Ba2ScAs2 in Ibam / r2SCAN+rVV10 / normalized first moment of the occupied As 4p projected density of states about EF: -2.87 eV